Computed values

crystal	space group	system	theory	result
Sc2Te5O13	P-1	-	r²SCAN+rVV10	ratio of bulk to shear moduli (K/G) 1.42; longitudinal elastic wave velocity (vl) 4.38 km s⁻¹; transverse speed of sound 2.64 km s⁻¹; average speed of sound 2.92 km s⁻¹; Debye temperature 361 K; minimum lattice contribution to the thermal conductivity 0.93 W/(m·K)
TlFr3Cl4	P2/c	-	r²SCAN+rVV10	E above hull 58 meV per atom; mass density 5.15 g cm⁻³; formation energy per atom including spin-orbit coupling -1.924 eV per atom
Pd2NiRb2S4	Fmmm	-	r²SCAN shifted to the HSE06 gap	calculated absorption edge offset above Eg 0.35 eV; photon energy at which the direct absorption coefficient reaches 10 μm⁻¹ 2.69 eV; absorption coefficient at 589 nm from direct transitions 0.00 per μm; ideal solar cell efficiency for a 0.5 μm thick absorber with direct absorption only 12.9 %
Rh2CoFe5	I4/mmm	biaxially strained by -2.25% in the (001) plane, cell otherwise fixed	HISS	calculated Eg 0.00 eV
CePt4P2	Pnma	-	DFT (r2SCAN)	nearest-neighbour Pt–P distance 2.33 Å; nearest-neighbour Ce–P distance 3.03 Å
LaThSbS	R3m	-	DFT (r2SCAN)	formation energy per atom -1.74 eV per atom
Mn3Fe	Cmmm	-	DFT (r2SCAN)	ratio of absorption cross-section to particle volume for a small sphere suspended in water at wavelengths of 400 to 700 nm 13 μm²/μm³; ratio of absorption cross-section to particle volume for a small sphere suspended in water at wavelengths of 700 to 1350 nm 4.2 μm²/μm³
SrP2	P2_1/c	hole-type charge carriers	HSE06 with spin–orbit coupling	maximum S²σ/τ at 300 K 6.4 ×10¹⁰ W/(m K² s); maximum S²σ/τ at 600 K 15 ×10¹⁰ W/(m K² s); maximum S²σ/τ at 900 K 25 ×10¹⁰ W/(m K² s)
LaAcCrN4	P21/m	-	DFT (r2SCAN)	E above hull 51 meV per atom; cohesive energy 5.59 eV per atom; mass density 7.02 g cm⁻³; formation energy per atom including spin-orbit coupling -1.286 eV per atom
GaCuCoV	F-43m	-	DFT (r2SCAN)	V 3d orbital occupancy per atom 4.0; occupied V 3d band center relative to the valence band maximum -2.17 eV; Co 3d orbital occupancy per atom 7.9; occupied Co 3d band center relative to the valence band maximum -2.22 eV; Cu 3d orbital occupancy per atom 9.7; occupied Cu 3d band center relative to the valence band maximum -3.81 eV
NiAl2O4	P4122	-	r²SCAN+U	energy separation to the next valence band of the same spin 0.00 eV
Sn3Cu4AgNi8	Pmmm	Cd atom occupying a Sn lattice site (site 1 of 2), sublattice concentration 1/6	DFT (r2SCAN)	energy of substitution 0.80 eV